Simulation summary

| Crystal | Symmetry | Functional | Magnetic moment per atom [μ_B/atom] |
|---|---|---|---|
| Nb10UPdSr8Tl4O40 | P4/m, No. 83 | r2SCANh | 0.0 |
| SrAs2O6 | P-31m | HSE06 | 0.0 |